* Cr2InC (P63/mmc): r2SCAN unit cell volume 108.4 Å³, number of atoms in the cell 8, volume per atom 13.55 Å³
* Mg6CdZnO8 (P4/mmm): r2SCAN unit cell volume 159.5 Å³, number of formula units Z 1, volume per atom 9.970 Å³
* Mn2SeTe (No. 156): PET-OMat-S (machine-learned potential) (remark: not the ground state) unit cell volume 115.8 Å³, number of formula units Z 1
* TiRuNiAl (P4mm): OFR2 unit cell volume (4 atoms) 52.68 Å³
* Pb2SeTe (No. 156): r2SCAN unit cell volume 160.9 Å³, number of formula units Z 1, volume per atom 40.23 Å³
* BaCuGe3 (No. 107): r2SCAN unit cell volume (10 atoms) 211.7 Å³, volume per atom 21.17 Å³
* Ba3CaGe2O8 (P-3m1): PBEsol unit cell volume 224.4 Å³, number of formula units Z 1, volume per atom 16.03 Å³
* Hf4Mn2Fe3Co3 (No. 166): PBEsol unit cell volume (hexagonal axes) 481.8 Å³, number of formula units Z 3
* Li5PS4Cl2 (No. 38): PBE unit cell volume 453.8 Å³, number of atoms in the cell 24
* WRu2Al (Fm-3m): PBEsol unit cell volume (16 atoms) 223.8 Å³
* Ti4Rh3 (No. 148): r2SCAN unit cell volume (hexagonal axes, Z = 6) 622.4 Å³, volume per atom 14.82 Å³
* Sn2Nb2O7 (No. 12): SevenNet-l3i5 (machine-learned potential) unit cell volume (22 atoms) 316.8 Å³
* U2CoSb4 (No. 115): r2SCAN unit cell volume 175.6 Å³, number of formula units Z 1
* A15 Nb3Pb (Pm-3n): rev-vdW-DF2 unit cell volume 152.2 Å³, number of formula units Z 2
* body-centered cubic wolfram: PBEsol unit cell volume (2 atoms) 31.37 Å³
* hafnium zirconate (No. 50): MACE-MPA-0 (machine-learned potential) unit cell volume (12 atoms) 138.5 Å³